First-principles data

| crystal | space group | case | experiment | method | remark | result |
|---|---|---|---|---|---|---|
| monoclinic Y6P2TeSe3 | C2/m | - | - | r2SCAN meta-GGA | - | single-crystal elastic constant C11 168 GPa; single-crystal elastic constant C12 29.5 GPa; single-crystal elastic constant C13 35.0 GPa; single-crystal elastic constant C22 143 GPa; single-crystal elastic constant C23 65.2 GPa; single-crystal elastic constant C33 132 GPa |
| tetragonal CuAg3S2 | I41/amd | - | density = 6.76 g/cm³ (jalpaite) | r2SCAN meta-GGA | - | E above hull 31 meV per atom; cohesive energy 3.20 eV per atom; calculated density 6.82 g/cc |
| Sc4PdAg2Ga | R-3m | - | - | r2SCAN meta-GGA | - | modulus of rigidity (G) 36.1 GPa; E-modulus 96.1 GPa; transverse contraction ratio 0.33; calculated density 6.21 g/cc; bulk modulus under hydrostatic loading 95.8 GPa; universal anisotropy factor A_U 0.85 |
| hexagonal Ga2Ni3Ba | P6/mmm | - | - | r2SCAN meta-GGA | - | bulk modulus 99 GPa |
| trigonal palladium thiophosphate (Pd3P2S8) | P-3m1 | - | - | r²SCAN+rVV10 | - | average electron effective mass 1.30 m0 |
| monoclinic MgTeO4 | P21/c | - | - | r2SCAN meta-GGA | without LO-TO splitting | highest-frequency Γ mode without LO–TO splitting 786 1/cm |
| wurtzite indium(III) arsenide | P63mc | - | - | r²SCAN+rVV10 | - | As quadrupolar coupling constant C_Q (absolute value) 5.60 MHz; highest pure quadrupole resonance frequency of arsenic 2.80 MHz |
| trigonal Fe8Mo3Zr | P3m1 | - | - | r2SCAN meta-GGA | - | density of states at the Fermi energy 0.63 per eV per atom |
| orthorhombic Au3YLa2 | Cmmm | - | - | r2SCAN meta-GGA | - | Re(ε) at 633 nm -5.2; imaginary permittivity ε″ at 633 nm 14 |
| cubic ordered W0.25Mo0.75 | Fm-3m | - | - | r2SCAN meta-GGA | - | width of the photon-energy range with indefinite permittivity 0.00 eV; chroma C* 3; CIE 1976 lightness (L*) 80.2; color coordinate a* 2; CIELAB b* -2; minimum plasma energy over polarizations 7.39 eV |
| tetragonal CoMgGe | P4/nmm | - | - | r2SCAN meta-GGA | - | pressure coefficient dω/dp of the highest optical phonon 6.3 cm-1/GPa; Gruneisen parameter of the highest phonon mode 1.89; bulk modulus 89 GPa |
| monoclinic NaAsTi2O6 | C2/m | - | - | DFT (PBEsol) | - | v_t (polycrystal) 3.561 km s⁻¹; elastic Debye temperature θ_D 497.5 K |
| rhombohedral InBiS2 | R-3m | - | - | r²SCAN+rVV10 | - | Pugh ratio (K/G) 1.84; longitudinal acoustic velocity 3.39 km s⁻¹; shear wave velocity 1.90 km s⁻¹; Debye-averaged speed of sound 2.12 km s⁻¹; θ_Debye 214 K; lower limit of lattice thermal conductivity 0.46 W m-1 K-1 |
| RuZn2Ga | P63/mmc | - | - | r²SCAN+SOC | - | atomic volume 15.2 Å3/atom |
| La6GeSb2 | Amm2 | - | - | r²SCAN+D3(BJ) | - | atomic volume 31.3 Å3/atom |
| La2BeGeSiB | P63mc | (10-13) surface | - | DFT (PBEsol) | - | surface energy γ 1.38 J/m2 |
| orthorhombic Na3GdC3O9 | Ama2 | - | - | r²SCAN and HSE06 | - | maximum polar-mode LO frequency ω_LO 1607 1/cm |
| trigonal Sn2CaBa3O6 | P-3m1 | electrons in the conduction band | - | HSE06 with spin–orbit coupling | - | Seebeck coefficient at 600 K and a carrier concentration of 1e+18 cm⁻³ -624 μV K⁻¹; Seebeck coefficient at 600 K and a carrier concentration of 1e+19 cm⁻³ -427 μV K⁻¹; Seebeck coefficient at 600 K and a carrier concentration of 1e+20 cm⁻³ -244 μV K⁻¹; Seebeck coefficient at 600 K and a carrier concentration of 1e+21 cm⁻³ -117 μV K⁻¹ |
| monoclinic CoCd2BaF8 | P2/m | - | - | r²SCAN+U shifted to the HSE06 gap | - | threshold energy for direct absorption of 1 per micrometer 5.39 eV; calculated absorption onset relative to the band gap 1.79 eV; threshold energy for direct absorption of 10 per micrometer 6.56 eV; optical absorption coefficient for vertical transitions at a wavelength of 589 nm 0.00 per μm; η_max of an ideal 0.5 μm thick solar cell (direct transitions only) 0.0 % |
| orthorhombic PdMnAs2 | Pmn21 | - | - | r²SCAN with spin–orbit coupling | - | magnetocrystalline anisotropy coefficient 0.083 MJ/m³; magnetocrystalline anisotropy energy 0.036 meV per magnetic atom; spin magnetization μ₀M 0.60 T |
| h-Al2Ti | - | [100], [001] shear strain component = +2.25% | - | EAM (force field) | - | minimum optical phonon frequency ω_min at the Γ point (imaginary modes negative) 201.3 1/cm |
| monoclinic SnCu2Sr2 | C2/c | - | - | r2SCAN meta-GGA | - | Re(ε) at 633 nm -5.4; imaginary permittivity ε″ at 633 nm 16 |
| monoclinic BaKB5O9 | P21/c | - | - | r2SCAN meta-GGA | - | average electron effective mass 0.70 m0 |
| Ag3InAl2Se6 | I-4 | - | - | r²SCAN+rVV10 | - | In-site V_zz -1.34 ×10²¹ V/m²; η of the EFG at In 0.76; In quadrupolar coupling constant C_Q (absolute value) 25.1 MHz; highest pure quadrupole resonance frequency of indium 3.98 MHz |